DFT results

We ran r2SCAN+rVV10 on C16H6S6 in P21/c and found that its heat of formation is 0.2 eV atom⁻¹.

We ran r2SCAN meta-GGA on tetragonal Ba2NdCu3O6 in P4/mmm, no. 123 and found that its C11 is 220 GPa, its C12 is 102 GPa, its C13 is 54.3 GPa, its C33 is 128 GPa, its C44 is 27.5 GPa and its C66 is 80.0 GPa.

We ran r2SCAN shifted to the HSE06 gap on orthorhombic distrontium stannate in Cmce, no. 64 and found that its direct optical absorption onset E_onset at 1 μm⁻¹ is 4.90 eV, its calculated energy difference ΔE (absorption onset minus band gap) is 0.29 eV, its direct optical absorption onset E_onset at 10 μm⁻¹ is 5.63 eV, its α_dir(589 nm) is 0.00 per μm and its ideal PCE at 0.5 μm absorber thickness (direct transitions only) is 0.0 %.

We ran r2SCAN meta-GGA on tetragonal Ba2IrO4 in P4/mmm, no. 123 and found that its average atomic basin volume of barium from Bader analysis is 24.3 Å³, its average atomic basin volume of iridium from Bader analysis is 16.9 Å³ and its average atomic basin volume of oxygen from Bader analysis is 15.7 Å³.

We ran r2SCAN+U on MgFeCrO4 in P4122 (at 600 K) and found that its phonon thermal conductivity is 15 W/m·K, its κ_L (isotopically pure) is 15 W/m·K, its lattice thermal conductivity κ_L for 100 nm grains is 8.6 W/m·K, its thermal diffusivity of the lattice is 4.0 mm²/s, its isochoric heat capacity per unit volume is 3.68 MJ/(m³ K) and its heat-capacity-weighted anharmonic phonon linewidth as a percentage of frequency is 1.4.

As measured, unstrained GeTe (rhombohedral, R3m) has a highest zone-centre phonon of 122 cm⁻¹ (A1 mode, Raman). We ran DFT-LDA on alpha-germanium(II) telluride (under uniaxial strain of -1% in the [1-100] direction) (remark: without LO-TO splitting) and found that its highest optical phonon frequency at Γ is 138 1/cm.

When the Mg_Si-Mg_Si associate in beta-trisilicon tetranitride in P6_3/m, no. 176 is calculated with HSE06 hybrid DFT (remark: Mg_Si–Mg_Si(-4) may not be converged; shallow levels aren't counted), the lowest stable charge state is -4 e.

We ran r2SCAN meta-GGA on the N_O-N_O associate in hexagonal lanthanum sesquioxide (remark: the host may rearrange around N_O(+2); a level of N_O–N_O may be missing) and found that its E_b (N_O⁰ + N_O²⁺ → (N_O-N_O)²⁺, positive means attraction) is 3.41 eV.

We ran r2SCAN meta-GGA on La2AgAl7 in P-4m2 and found that its interband contribution to ε_2 at 0.5 eV is 77, its interband contribution to ε_2 at 0.75 eV is 56, its interband contribution to ε_2 at 1 eV is 42, its interband contribution to ε_2 at 1.25 eV is 39, its interband contribution to ε_2 at 1.5 eV is 35 and its interband contribution to ε_2 at 2 eV is 29.

When triclinic C6H7CdI2NO in P-1, no. 2 is calculated with r2SCAN+rVV10 shifted to the HSE06 gap, the static index of refraction (electronic only) is 1.86, the electronic contribution to the dielectric constant is 3.47, the refractive index at a wavelength of 589 nm is 1.93, the static electronic birefringence is 0.276, the birefringence Δn at 589 nm is 0.324 and the Abbe number V_d is 19.

When Cu2ScInO4 in P-3m1 is calculated with r2SCAN + spin-orbit coupling (remark: The undoped crystal's own electrons and holes change the coefficient by 10 μV/K or more up to 10¹⁹ per cm³ at 900 K, and the second set's often at heavier doping and lower temperature too. Those values hang on the gap, and on giving electrons and holes the same relaxation time. r2SCAN usually makes a gap too narrow. HSE06 gives these bands a gap of 2.10 eV), the thermopower S (undoped, T = 600 K) is -528 μV K⁻¹ and the thermopower S (undoped, T = 900 K) is -333 μV K⁻¹.

We ran r2SCAN meta-GGA on HfNb5C6 in C2/m and found that its real part of the dielectric function at 633 nm is -1.8 and its imaginary part of the dielectric function at 633 nm is 9.3.